DFT results

Task: estimate the PBEsol with the coupling to phonons result for Hf2Ni in I4/mcm.
Answer: electronic heat capacity coefficient γ_el 10.49 mJ/(mol K²)

Task: estimate the PBEsol with the coupling to phonons result for LuIn2 in P6/mmm.
Answer: electronic heat capacity coefficient γ_el 3.80 mJ/(mol K²)